Simulation summary

| Compound | Symmetry | System | Theory | Remark | Result |
|---|---|---|---|---|---|
| hexagonal NbAg2 | P6/mmm | - | PBEsol+SOC | - | density of states N(E) averaged over approximately E_F ± 0.2 eV 0.329 states/eV per atom; Fermi velocity averaged over the Fermi surface 4.775 10⁵ m/s |
| hexagonal NbPdGe | P-6m2 | in the unit cell of HfPdGe | DFT-PBEsol | - | density of states N(E) averaged over approximately E_F ± 0.2 eV 0.735 states/eV per atom; Fermi velocity averaged over the Fermi surface 2.906 10⁵ m/s; isotropically averaged Drude plasma energy 3.700 eV; Drude ħω_p (ab-plane component) 3.486 eV; bare c-axis plasma frequency ω_p,c 4.094 eV; ⟨ρλ⟩ (orientational average) 12.67 10⁻¹⁶ Ω m² |
| InSb2Se | - | atomically thin sheet | HSE03 | - | density of states N(E) averaged over approximately E_F ± 0.2 eV 0.550 states/eV per atom |
| tetragonal HfRh2Co | P4/mmm | - | DFT (LDA) | doubtful: it relaxed to a cell whose proportions differ from the given one's by over 8% | density of states N(E) averaged over approximately E_F ± 0.2 eV 1.141 states/eV per atom; Fermi velocity averaged over the Fermi surface 3.296 10⁵ m/s; largest local magnetic moment (spin contribution) 0.000 μ_B |
| tetragonal CaMnO2 | P4/mmm | in the unit cell of CaFeO2 | DFT (LDA) | - | density of states N(E) averaged over approximately E_F ± 0.2 eV 0.356 states/eV per atom; Fermi velocity averaged over the Fermi surface 2.523 10⁵ m/s; spin polarization near the Fermi level -59.86 %; largest local magnetic moment (spin contribution) 2.991 μ_B |
| hexagonal Ti2MoC2 | P-6m2 | - | DFT (LDA) | - | density of states N(E) averaged over approximately E_F ± 0.2 eV 0.441 states/eV per atom |
| Ta2WCu | - | (110) thin film, thickness ≈ 9 Å | MS-B86bl | - | density of states N(E) averaged over approximately E_F ± 0.2 eV 0.803 states/eV per atom |
| trigonal Sc3Zn2Ga | P-3m1 | - | AM05 | - | density of states N(E) averaged over approximately E_F ± 0.2 eV 0.792 states/eV per atom |
| (10-11) trigonal Mo2Al surface | P-3m1 | film 4.4 angstroms in thickness | r²SCAN+SOC | - | density of states N(E) averaged over approximately E_F ± 0.2 eV 0.852 states/eV per atom |
| Ru5Mo3 | P4/mmm | - | DFT-HSE06 | doubtful | density of states N(E) averaged over approximately E_F ± 0.2 eV 0.446 states/eV per atom |
| orthorhombic NiSi | Pnma | under biaxial strain of +3% in the (001) plane | DFT-PBEsol | - | density of states N(E) averaged over approximately E_F ± 0.2 eV 0.234 states/eV per atom; energy relative to the unstrained structure 18.84 meV/atom; average in-plane normal stress (+ tensile, − compressive) 8.223 GPa |
| tetragonal Ru3CoNiAl5 | P4mm | pressurized to 8 GPa | r²SCAN+rVV10 | - | density of states N(E) averaged over approximately E_F ± 0.2 eV 0.488 states/eV per atom |
| orthorhombic Ir5Si3 | Cmmm | - | optB88-vdW | - | density of states N(E) averaged over approximately E_F ± 0.2 eV 0.282 states/eV per atom |
| LaNiBN | P4/nmm | (100) surface, 5.6 Å film | DFT-r2SCAN | doubtful | density of states N(E) averaged over approximately E_F ± 0.2 eV 0.518 states/eV per atom |
| RuIr2Si2 | P-3m1 | (0001) surface, 10.2 Å film | r²SCAN+SOC | - | density of states N(E) averaged over approximately E_F ± 0.2 eV 0.562 states/eV per atom |
| tetragonal LaCuNiGe2 | I-4m2 | - | DFT-PBEsol | - | density of states N(E) averaged over approximately E_F ± 0.2 eV 0.452 states/eV per atom; arithmetic mean of the Voigt and Reuss shear moduli 50.17 GPa; VRH Young's modulus 131.3 GPa; second-order elastic constant C11 202.8 GPa; second-order elastic constant C12 60.31 GPa; second-order elastic constant C13 83.51 GPa |